{"compound": "BaAlGaSe4", "space_group": "Ama2", "system": "-3% uniaxial strain along [001]", "method": "GLLB-SC", "theoretical band gap [eV]": 3.99}
{"compound": "LaNCl3", "space_group": "P-1, #2", "method": "HSE06 hybrid DFT", "theoretical band gap [eV]": 5.74}
{"compound": "WMo3S6Se2", "space_group": "Imm2, #44", "system": "under 2 GPa", "method": "HSE06 hybrid DFT", "theoretical band gap [eV]": 1.15}
{"compound": "C6H2B2Cl2O4", "space_group": "P-1, #2", "system": "under 2 GPa", "method": "HSE06+D3", "theoretical band gap [eV]": 4.30}
{"compound": "Na2TlMnCl6", "space_group": "R3, #146", "method": "HSE06 hybrid DFT", "theoretical band gap [eV]": 1.07}
{"compound": "ZnAl2SnP4", "space_group": "I-42m, #121", "method": "HSE06 hybrid DFT", "theoretical band gap [eV]": 2.01}
{"compound": "MgHf(SO4)3", "space_group": "R3c, #161", "method": "HSE06 hybrid DFT", "theoretical band gap [eV]": 6.73}
{"compound": "Mg2HgPo3", "space_group": "Fdd2, #43", "method": "HSE06 hybrid DFT", "remark": "without spin-orbit coupling", "theoretical band gap [eV]": 0.72}
{"compound": "CsReO4", "space_group": "Cmc21", "method": "PBE0", "theoretical band gap [eV]": 7.07}
{"compound": "Cd5HgS3TeSe2", "space_group": "Cm, #8", "method": "GW (G0W0@r²SCAN)", "theoretical band gap [eV]": 1.12}
{"compound": "Mo4NbN4", "space_group": "I4/m, #87", "method": "HSE12s", "theoretical band gap [eV]": 0.00}
{"compound": "SrSe", "space_group": "P63/mmc", "method": "DFT (PBEsol)", "theoretical band gap [eV]": 1.68, "expt.": "SrSe (NaCl type, Fm-3m): band gap = 3.81 eV (single crystal, 2 K, indirect, X conduction band to Γ valence band)"}